Calculated properties

compound	space group	system	method	remark	result	measured
P63/mmc Ti2AlN(0001) on R-3c Ga2O3(0001)	-	-	r²SCAN+rVV10	-	shortest distance across 2.30 Å; interface dipole 1.47 eV	-
AgLaMgP2	P3m1	-	r2SCAN	-	hole mass (harmonic mean over directions) 0.393 m_e; shear modulus (Hill average) 46.20 GPa; Young's modulus (Hill average) 115.5 GPa; elastic constant C11 145.0 GPa; elastic constant C12 42.69 GPa	-
Au2CoHf8	C2/m	-	r2SCAN	-	computed band gap with spin-orbit coupling 0.00 eV	-
Au2CaF12	P-4m2	-	r²SCAN+rVV10	has imaginary modes	most imaginary phonon frequency -47 cm-1; highest phonon frequency 685 cm-1; highest longitudinal phonon frequency at gamma 685 cm-1	-
Cs2RbS4U	P2/m	-	r²SCAN+rVV10 shifted to the HSE06 gap	-	refractive index at long wavelengths 2.10; electronic permittivity 4.41; refractive index at 589 nm 2.24; birefringence at long wavelengths 0.203; birefringence at 589 nm 0.274; onset of direct absorption at 1 per μm 2.54 eV	-
Ag3F8P	C222	-	r²SCAN and r²SCAN+rVV10	has imaginary modes	electronic permittivity 2.51; refractive index 1.58; birefringence 0.021; reflectance below the gap 0.051; electronic polarisability 14.3 Å³ per formula unit; highest polar longitudinal frequency 890 cm-1	-
non-crystalline S47Se23Te16Ge14	-	-	r²SCAN+rVV10	a learned potential made the glass	mean Born charge (Ge) 2.58 e; mean Born charge (S) -0.93 e; mean Born charge (Se) -0.45 e; mean Born charge (Te) 1.10 e	-
As2LaO2YZn2	P4mm	arsenic vacancy, Wyck. 1a, frac. coords. 0 0 0.46	DD-RSH-CAM	-	transition level above valence band (-2/-3) 1.61 eV; transition level below conduction band (-2/-3) 0.17 eV	-
MnN8Na4Np3	P-1	-	r2SCAN	-	sizes of spin moments (with spin-orbit coupling, Mn) 3.34 μB; net spin moment (with spin-orbit coupling) 5.84 μB per formula unit	-
F6SrU	Fm-3m	-	HSE06	-	computed band gap 3.62 eV	-
FeO3Rb3	C2/m	-	r²SCAN+U	-	bulk modulus 39 GPa	-
TiSiO4	I-4m2	-	AM05	-	lowest optical phonon at the zone centre (negative if imaginary) 242.5 cm⁻¹	-
smithsonite (CO3Zn)	-	(11-20) biaxial strain, ε∥ = -3%, ε⊥ = 0	HSE06+BSE	-	binding energy of the lowest direct exciton 1.570 eV; energy of the lowest bright exciton 5.998 eV; refractive index at 589 nm with excitons 1.850	unstrained CO3Zn (R-3c): refractive index = 1.7
LaCu2As2O4Se2	C2/m	-	r2SCAN	-	states at the Fermi level 0.24 per eV per atom	-
Hg2O7Sb2	Fd-3m	-	SCAN	-	density 8.95 g/cm³	-
Y3Zn2In4	C2/m	-	r2SCAN	metallic, and in good metals electrons carry most of the heat	bulk over shear modulus 1.44; longitudinal sound speed 4.44 km/s; transverse sound speed 2.66 km/s; mean sound speed 2.95 km/s; Debye temperature 307 K; minimum lattice thermal conductivity 0.66 W/(m K)	-
La2SeF2Cl2	R-3m	+1.2% uniaxial strain along [1-100]	PET-MAD-S 1.6+D3(BJ) (machine-learned potential)	-	lowest optical phonon at the zone centre (negative if imaginary) 52.07 cm⁻¹	-
CuScSe2	P3m1	-	r²SCAN shifted to the HSE06 gap	-	computed onset above band gap 0.69 eV; onset of direct absorption at 10 per μm 2.40 eV; direct absorption at 589 nm 0.00 per μm; efficiency of an ideal solar cell 0.5 μm thick by direct absorption 11.0 %	-
Pt7Sc3Si4	C2/m	-	r2SCAN	-	mean Bader basin volume (Sc) 10.5 Å³; mean Bader basin volume (Pt) 21.1 Å³; mean Bader basin volume (Si) 10.8 Å³	-
Ti2Co2Zn	P4/mbm	-	r2SCAN	-	largest spin moment within a sphere 0.74 μB; mean spin splitting in the top 1 eV of filled states 0.056 eV; mean spin splitting in the bottom 1 eV of empty states 0.057 eV; largest spin polarisation of a current 21 %; best other order less best altermagnet 6.2 meV per magnetic atom	-
La2N2Se2Zr	I4/mmm	-	r2SCAN	-	energy above hull 39 meV/atom; cohesive energy 6.07 eV/atom; density 6.46 g/cm³	-
Sc6P2Se3S	C2/m	-	r2SCAN	-	elastic constant (C11) 205 GPa; elastic constant (C12) 34.2 GPa; elastic constant (C13) 41.0 GPa; elastic constant (C22) 175 GPa; elastic constant (C23) 73.7 GPa; elastic constant (C33) 166 GPa	-
AsLuO4	I41/amd	at 300 kelvin	r2SCAN	-	lattice thermal conductivity within one 100 nm grain (a) 6.0 W/(m K); lattice thermal conductivity within one 100 nm grain (b) 6.0 W/(m K); lattice thermal conductivity within one 100 nm grain (c) 7.3 W/(m K)	-
AgO7Se2Ta	Cmcm	electrons as charge carriers	r²SCAN + SOC	-	highest power factor over relaxation time (300 K) 13 ×10¹⁰ W/(m K² s); highest power factor over relaxation time (600 K) 22 ×10¹⁰ W/(m K² s); highest power factor over relaxation time (900 K) 32 ×10¹⁰ W/(m K² s)	-
In2Zn	I4/mcm	-	r2SCAN	-	mean Bader charge (Zn) -0.15 e; mean Bader charge (In) 0.07 e	-
BiCa6O8	Fm-3m	-	HSE06	-	sizes of the largest moments within atomic spheres (O) 0.13 μB; sizes of the largest moments within atomic spheres (Bi) 0.13 μB	-
Cd2VCl6	R-3	-	r²SCAN+U+rVV10	-	mean Bader charge (Cd) 1.22 e; mean Bader charge (V) 1.45 e; mean Bader charge (Cl) -0.65 e	-
LiFeSe4O10	Pnc2	at 300 K	r²SCAN+U	-	lattice thermal conductivity 1.7 W/(m K); isotopically pure lattice thermal conductivity 1.7 W/(m K); lattice thermal conductivity in 100 nm grains 1.4 W/(m K); lattice thermal diffusivity 0.71 mm²/s; isochoric heat capacity 2.42 MJ/(m³ K); heat capacity weighted anharmonic linewidth percent of frequency 3.4	-
BeO4Y2	Pnma	-	r2SCAN	-	computed band gap 4.73 eV	-
Ir5Sn7	I4mm	-	r2SCAN	-	volume 19.9 Å³/atom	-
BaF6Sn	R-3	native tin interstitial, under the most favorable growth conditions for the defect	r²SCAN with HSE06 band edges	further charges may be stable	formation energy with Fermi level at valence band top (charge +3) -9.29 eV; formation energy with Fermi level at valence band top (charge +2) -6.62 eV; formation energy with Fermi level at valence band top (charge 0) 3.78 eV	-
Al5Pt	C2/m	-	PBEsol	-	density of states within about 0.2 eV of the Fermi level 0.334 states/eV per atom; shear modulus (Hill average) 51.57 GPa; Young's modulus (Hill average) 134.6 GPa; Drude plasma energy (mean over directions) 6.960 eV; resistivity times mean free path, ρλ (mean over directions) 10.17 10⁻¹⁶ Ω m²; Poisson's ratio (Hill average) 0.305	-